We ran PBEsol on cubic perovskite SrNbO3 and found that its volume of the unit cell is 64.89 Å³ and its number of formula units Z is 1. When Cd2 In3 V1 Zn1 (C2/m) is calculated with r²SCAN+rVV10, the volume of the unit cell is 289.7 Å³ and the number of formula units Z is 2. When C3 Hf5 Ta1 V1 (P3m1) is calculated with MACE-MPA-0 (machine-learned potential), the volume of the unit cell is 161.7 Å³, the number of formula units Z is 1 and the volume per atom is 16.17 Å³. When wolframite-type ScTaO4 is calculated with PET-MAD-S 1.6+D3(BJ) (machine-learned potential), the volume of the unit cell (Z = 2) is 138.4 Å³. We ran rev-vdW-DF2 on Ag1 Ca1 Cu1 Y1 (F-43m) and found that its volume of the unit cell is 360.4 Å³ and its number of atoms in the cell is 16. We ran r²SCAN+rVV10 on Ge2 Ru1 (Pnnm) and found that its volume of the unit cell (Z = 2) is 98.98 Å³ and its volume per atom is 16.50 Å³. When spinel Zr3N4 is calculated with WC, the volume of the unit cell (Z = 8) is 745.7 Å³. We ran PBEsol on C2 Hf1 Mo1 N2 Ta1 Zr1 (C2/m) and found that its volume of the unit cell is 356.9 Å³ and its number of atoms in the cell is 32. When Hf2 N3 Sr1 (Immm) is calculated with r2SCAN, the volume of the unit cell (Z = 2) is 159.4 Å³. When VCrMn (P4mm) is calculated with r2SCAN, the volume of the unit cell (Z = 2) is 79.08 Å³. When CsAuHg (Imm2) is calculated with r2SCAN, the volume of the unit cell is 389.2 Å³ and the number of formula units Z is 4. When As1 Ga3 In1 N3 (P3m1) is calculated with r2SCAN, the volume of the unit cell (Z = 1) is 120.9 Å³. We ran PET-MAD-S 1.6+D3(BJ) (machine-learned potential) on Au2 Ba1 F12 (P-4m2) and found that its volume of the unit cell (Z = 1) is 253.9 Å³. When Fe2 Ge2 Pd1 Pt1 (P4mm) is calculated with PET-OMat-S (machine-learned potential), the volume of the unit cell (6 atoms) is 85.67 Å³. We ran r2SCAN on Cr1 Nb1 (Pm-3m) and found that its volume of the unit cell (2 atoms) is 29.38 Å³ and its volume per atom is 14.69 Å³. When C1 La1 Li3 Se1 (P3m1) is calculated with SevenNet-0 (machine-learned potential), the volume of the unit cell is 96.13 Å³ and the number of atoms in the cell is 6.